At the SevenNet-l3i5 (machine-learned potential) level, antifluorite beryllium carbide shows a unit-cell volume (12 atoms) of 81.06 Å³.
According to DFT (PBE), sodium sulfide (P63/mmc, no. 194) has a unit-cell volume of 124.7 Å³, a number of formula units Z of 2 and a volume per atom of 20.78 Å³.
At the SevenNet-l3i5 (machine-learned potential) level, SrMn2Ge2 (Fmmm, no. 69) (remark: doubtful: it relaxed to a cell whose proportions differ from the given one's by over 8%) shows a unit cell volume (20 atoms) of 385.0 Å³.
At the DFT (PBE) level, lithium hexafluoromanganate(IV) (P-31c, no. 163) shows a volume of the unit cell of 195.2 Å³ and a number of atoms in the cell of 18.
At the MACE-MPA-0 (machine-learned potential) level, Ga4P3As (R-3m) shows a unit cell volume (hexagonal axes, 24 atoms) of 416.3 Å³ and a volume per atom of 17.35 Å³.
According to r2SCAN+rVV10, Cs4OAt2 (Pbam, no. 55) has a cell volume of 661.4 Å³ and a number of formula units Z of 2.
At the DFT (PBEsol) level, ZrNbCN (P4/mmm, no. 123) shows a cell volume of 46.01 Å³, a number of atoms in the cell of 4 and a volume per atom of 11.50 Å³.
At the DFT (PBEsol) level, Ti2SnSiO8 (Pmmm, no. 47) shows a cell volume V (12 atoms) of 123.3 Å³.
At the BEEF-vdW level, KTlS (P3m1, no. 156) shows a unit cell volume of 104.0 Å³, a number of formula units Z of 1 and a volume per atom of 34.68 Å³.
According to r2SCAN meta-GGA, Cd3S2Te (Fdd2, no. 43) has a volume of the unit cell of 2718 Å³ and a number of formula units Z of 16.
At the BLYP level, NaB3O5 (P21/c) shows a volume of the conventional unit cell of 1284 Å³, a number of formula units Z of 12 and a volume per atom of 11.89 Å³.
According to PET-MAD-S 1.6 (machine-learned potential), YAuCuIn (F-43m, no. 216) has a unit-cell volume (Z = 4) of 315.6 Å³ and a volume per atom of 19.73 Å³.
At the r2SCAN meta-GGA level, Sc3Pd2Al3Ga (P-6, no. 174) shows a cell volume (Z = 1) of 159.2 Å³.
At the HSE06 hybrid DFT level, Gd2Mn2Si5Ge (Amm2, no. 38) (remark: doubtful) shows a cell volume (20 atoms) of 356.8 Å³.
At the r2SCAN+rVV10 level, CuCrSnS3 (Pnma, no. 62) shows a unit cell volume of 448.1 Å³ and a number of formula units Z of 4.
According to r2SCAN meta-GGA, Y3Pt4 (R-3, no. 148) has a volume of the conventional unit cell (hexagonal axes) of 861.0 Å³ and a number of atoms in the cell of 42.
According to LAK, WTiSi2 (P4mm, no. 99) has a cell volume (Z = 1) of 58.38 Å³.
According to r2SCAN+D3(BJ), H2Cd2O3 (P-3m1, no. 164) has a unit cell volume of 76.31 Å³ and a number of formula units Z of 1.
According to r2SCAN meta-GGA, YFe2SiC (Cmcm, no. 63) has a cell volume V of 271.4 Å³ and a number of atoms in the cell of 20.
At the rVV10 level, GeGaSbSe (P3m1) (remark: doubtful: it relaxed to a cell whose proportions differ from the given one's by over 8%) shows a volume of the unit cell of 112.4 Å³, a number of atoms in the cell of 4 and a volume per atom of 28.09 Å³.
According to DFT (PBEsol), HfIn2F8 (C2/m, no. 12) has a conventional cell volume (Z = 2) of 386.6 Å³.
According to DFT (PBEsol), CaRu2P2 (I4/mmm, no. 139) has a unit-cell volume of 156.5 Å³ and a number of atoms in the cell of 10.
According to GAM, Fe3NiSi4 (R3, no. 146) has a volume of the conventional unit cell (hexagonal axes, 24 atoms) of 251.4 Å³.
At the r2SCAN+rVV10 level, Be2STe (I-42d) shows a unit cell volume of 288.5 Å³, a number of formula units Z of 4 and a volume per atom of 18.03 Å³.
According to r2SCAN meta-GGA, ScMo2N4 (Pnnm, no. 58) has a volume of the conventional unit cell (14 atoms) of 158.1 Å³.
At the HSE06 hybrid DFT level, CdCrO(PO4) (C2/c, no. 15) shows a cell volume V of 362.9 Å³, a number of atoms in the cell of 32 and a volume per atom of 11.34 Å³.
At the DFT (PBEsol) level, PbPtF6 (R-3m, no. 166) shows a unit cell volume (hexagonal axes, 24 atoms) of 324.7 Å³.
At the r2SCAN meta-GGA level, Cu2C (P21/m) shows a volume of the conventional unit cell of 70.62 Å³, a number of atoms in the cell of 6 and a volume per atom of 11.77 Å³.
At the DFT (PBE) level, Ru3Pt (Pm-3m, no. 221) shows a unit cell volume (Z = 1) of 57.08 Å³.
At the BLYP level, Mg5PdIn (P4/mmm) shows a cell volume V (Z = 1) of 156.9 Å³.
At the PET-OMat-S (machine-learned potential) level, HfNi2As2 (P-3m1, no. 164) shows a cell volume (5 atoms) of 80.75 Å³ and a volume per atom of 16.15 Å³.
According to DFT-LDA, YAgNiB2C (I-4m2, no. 119) has a cell volume V (Z = 2) of 139.9 Å³.